compound	space group	theory	result
VNi12Sn3	P4/mmm	DFT (r2SCAN)	unscreened plasma energy of free electrons 1.97 eV; least unscreened plasma energy over polarisations 1.43 eV; lowest plasmon 16.21 eV; plasmonic quality −ε1/ε2 at 633 nm 0.44; sunlight absorbed by an opaque piece 34 %; daylight through a 10 nm film 20 %
Sr2Ag2Al	C2/m	DFT (r2SCAN)	unscreened plasma energy of free electrons 2.99 eV; least unscreened plasma energy over polarisations 2.30 eV; lowest plasmon 8.88 eV; plasmonic quality −ε1/ε2 at 633 nm 0.74; sunlight absorbed by an opaque piece 34 %; daylight through a 10 nm film 36 %
Zr2NbC2	C2/m	DFT (r2SCAN)	unscreened plasma energy of free electrons 3.31 eV; least unscreened plasma energy over polarisations 2.96 eV; lowest plasmon 19.79 eV; sunlight absorbed by an opaque piece 49 %; daylight through a 10 nm film 33 %; width of hyperbolic range 0.00 eV
LaCoNiP2	I-4m2	DFT (r2SCAN)	unscreened plasma energy of free electrons 4.03 eV; least unscreened plasma energy over polarisations 3.89 eV; lowest plasmon 16.26 eV; plasmonic quality −ε1/ε2 at 633 nm 0.05; sunlight absorbed by an opaque piece 46 %; daylight through a 10 nm film 35 %
HfNiCu	Cmcm	DFT (r2SCAN)	unscreened plasma energy of free electrons 4.79 eV; least unscreened plasma energy over polarisations 4.12 eV; lowest plasmon 15.32 eV; plasmonic quality −ε1/ε2 at 633 nm 0.09; sunlight absorbed by an opaque piece 39 %; daylight through a 10 nm film 25 %
PrNiC2	Amm2	DFT (r2SCAN)	unscreened plasma energy of free electrons 3.17 eV; least unscreened plasma energy over polarisations 2.42 eV; lowest plasmon 15.12 eV; interband onset 0.51 eV; sunlight absorbed by an opaque piece 59 %; daylight through a 10 nm film 38 %
La2PdZn5	Cmcm	DFT (r2SCAN)	unscreened plasma energy of free electrons 2.95 eV; least unscreened plasma energy over polarisations 2.30 eV; lowest plasmon 12.17 eV; plasmonic quality −ε1/ε2 at 633 nm 0.61; sunlight absorbed by an opaque piece 33 %; daylight through a 10 nm film 29 %
Ca2Pt3Ga	R-3m	DFT (r2SCAN)	unscreened plasma energy of free electrons 4.15 eV; least unscreened plasma energy over polarisations 3.99 eV; lowest plasmon 11.44 eV; plasmonic quality −ε1/ε2 at 633 nm 0.44; sunlight absorbed by an opaque piece 36 %; daylight through a 10 nm film 27 %
C36 TiCr2	-	DFT (r2SCAN)	unscreened plasma energy of free electrons 3.37 eV; least unscreened plasma energy over polarisations 3.01 eV; lowest plasmon 10.28 eV; plasmonic quality −ε1/ε2 at 633 nm 0.11; sunlight absorbed by an opaque piece 36 %; daylight through a 10 nm film 12 %
Nb6CoAl	Pm-3	DFT (r2SCAN)	unscreened plasma energy of free electrons 3.71 eV; lowest plasmon 19.76 eV; plasmonic quality −ε1/ε2 at 633 nm 0.34; sunlight absorbed by an opaque piece 32 %; daylight through a 10 nm film 15 %; mean interband ε2 from 800 to 2500 nm 69
ScRu	Imma	DFT (r2SCAN)	unscreened plasma energy of free electrons 3.88 eV; least unscreened plasma energy over polarisations 3.59 eV; lowest plasmon 10.43 eV; sunlight absorbed by an opaque piece 42 %; daylight through a 10 nm film 19 %; width of hyperbolic range 0.00 eV
Y4MgRu2Cu	R-3m	DFT (r2SCAN)	unscreened plasma energy of free electrons 4.26 eV; least unscreened plasma energy over polarisations 4.18 eV; lowest plasmon 11.98 eV; sunlight absorbed by an opaque piece 45 %; daylight through a 10 nm film 29 %; width of hyperbolic range 0.00 eV
Nb3InSn	P2_1/m	DFT (r2SCAN)	unscreened plasma energy of free electrons 3.79 eV; least unscreened plasma energy over polarisations 3.59 eV; lowest plasmon 17.74 eV; sunlight absorbed by an opaque piece 44 %; daylight through a 10 nm film 20 %; width of hyperbolic range 0.00 eV
ZrAl2Si	I-4m2	DFT (r2SCAN)	unscreened plasma energy of free electrons 2.75 eV; least unscreened plasma energy over polarisations 2.13 eV; lowest plasmon 17.35 eV; sunlight absorbed by an opaque piece 45 %; daylight through a 10 nm film 16 %; width of hyperbolic range 0.00 eV
Bi2AuO5	P4/ncc	DFT (r2SCAN)	unscreened plasma energy of free electrons 1.42 eV; least unscreened plasma energy over polarisations 0.61 eV; lowest plasmon 10.64 eV; sunlight absorbed by an opaque piece 75 %; daylight through a 10 nm film 71 %; width of hyperbolic range 0.19 eV
Y3Au2Si4	C2/m	DFT (r2SCAN)	unscreened plasma energy of free electrons 3.44 eV; least unscreened plasma energy over polarisations 2.99 eV; lowest plasmon 15.30 eV; sunlight absorbed by an opaque piece 49 %; daylight through a 10 nm film 28 %; width of hyperbolic range 0.00 eV
Li2MgSbS4	Imma	DFT (r2SCAN)	unscreened plasma energy of free electrons 2.43 eV; least unscreened plasma energy over polarisations 2.31 eV; lowest plasmon 0.91 eV; width of clear window above plasmon 0.57 eV; sunlight absorbed by an opaque piece 75 %; daylight through a 10 nm film 73 %
TiVWMo3	P2_1/m	DFT (r2SCAN)	unscreened plasma energy of free electrons 5.48 eV; least unscreened plasma energy over polarisations 4.73 eV; lowest plasmon 11.30 eV; plasmonic quality −ε1/ε2 at 633 nm 0.08; sunlight absorbed by an opaque piece 34 %; daylight through a 10 nm film 16 %
Er2Rh3Ge	R-3m	DFT (r2SCAN)	unscreened plasma energy of free electrons 4.42 eV; least unscreened plasma energy over polarisations 3.46 eV; lowest plasmon 15.53 eV; plasmonic quality −ε1/ε2 at 633 nm 0.06; sunlight absorbed by an opaque piece 40 %; daylight through a 10 nm film 20 %
CaPd2GaSi	P4/nmm	DFT (r2SCAN)	unscreened plasma energy of free electrons 5.59 eV; least unscreened plasma energy over polarisations 4.99 eV; lowest plasmon 14.21 eV; plasmonic quality −ε1/ε2 at 633 nm 1.4; sunlight absorbed by an opaque piece 26 %; daylight through a 10 nm film 42 %
Sr3Au2In9	Immm	DFT (r2SCAN)	unscreened plasma energy of free electrons 3.90 eV; least unscreened plasma energy over polarisations 3.57 eV; lowest plasmon 10.86 eV; plasmonic quality −ε1/ε2 at 633 nm 0.36; sunlight absorbed by an opaque piece 34 %; daylight through a 10 nm film 19 %
Ca2ZnAl2	Immm	DFT (r2SCAN)	unscreened plasma energy of free electrons 4.40 eV; least unscreened plasma energy over polarisations 2.84 eV; lowest plasmon 11.23 eV; plasmonic quality −ε1/ε2 at 633 nm 0.43; sunlight absorbed by an opaque piece 38 %; daylight through a 10 nm film 29 %
DyMoC2	Pnma	DFT (r2SCAN)	unscreened plasma energy of free electrons 3.26 eV; least unscreened plasma energy over polarisations 2.74 eV; lowest plasmon 17.05 eV; sunlight absorbed by an opaque piece 49 %; daylight through a 10 nm film 26 %; width of hyperbolic range 0.00 eV
MgPdAl	Imma	DFT (r2SCAN)	unscreened plasma energy of free electrons 5.42 eV; least unscreened plasma energy over polarisations 4.34 eV; plasmonic quality −ε1/ε2 at 633 nm 0.30; sunlight absorbed by an opaque piece 35 %; daylight through a 10 nm film 25 %; mean interband ε2 from 800 to 2500 nm 36